[r²SCAN] Sr5In2Ge (I4/mcm): energy above hull (E_hull) = 84 meV atom⁻¹, atomisation energy per atom = 2.67 eV/atom, density of states at the Fermi level = 0.72 per eV per atom, Sommerfeld constant without mass enhancement = 13.52 mJ/(mol K²), ρ = 4.14 g cm⁻³
[PBEsol+DMFT] inverse perovskite InTi3N, +1% isotropic strain within the (001) plane: Sommerfeld coefficient γ = 13.815 mJ/(mol K²)
[r²SCAN] Fe2AlGe (Pm-3m): energy above hull (E_hull) = 195 meV atom⁻¹, atomisation energy per atom = 4.18 eV/atom, density of states at the Fermi level = 0.38 per eV per atom, Sommerfeld constant without mass enhancement = 3.56 mJ/(mol K²), ρ = 7.31 g cm⁻³
[PBEsol+DMFT] Co3NiHf8 (P4/mmm), +1.5% isotropic strain within the (001) plane: Sommerfeld coefficient γ = 46.90 mJ/(mol K²)